DFT results

Within r²SCAN+U, TiWO5 (Pnma) is found to have a unit cell volume of 470.4 Å³ and a number of atoms in the cell of 28. Within vdW-DF3-opt2, In (I4/mmm) is found to have a unit cell volume of 53.26 Å³ and a number of atoms in the cell of 2. NiTeO4 (P21/c) was studied in r²SCAN+U, where its unit cell volume equals 132.2 Å³ and its number of atoms in the cell equals 12. In3Mg2 (R-3m, no. 166) was studied in GGA-PBEsol, where its unit cell volume (hexagonal axes, Z = 3) equals 351.1 Å³.